| crystal | space group | method | remark | result |
|---|---|---|---|---|
| V4MgO8 | C2, monoclinic | r2SCAN+U | - | net magnetic moment 0.00 μB/atom |
| SnCdCu2SeTe3 | Cm, monoclinic | HSE12s | - | calculated smallest direct gap 0.721 eV |
| amorphous Zr0.68P0.19Si0.08Pt0.05 | - | DFT (r2SCAN) | a learned potential made the glass | harmonic heat capacity (500 K) 0.303 J/(g K); harmonic heat capacity (600 K) 0.306 J/(g K) |
| AlNi9Sc2 | P4/mmm, tetragonal | DFT (r2SCAN) | metallic, and in good metals electrons carry most of the heat | bulk over shear modulus 2.05; longitudinal sound speed 6.18 km/s; transverse sound speed 3.36 km/s; mean sound speed 3.75 km/s; Debye temperature 489 K; minimum lattice thermal conductivity 1.4 W/(m K) |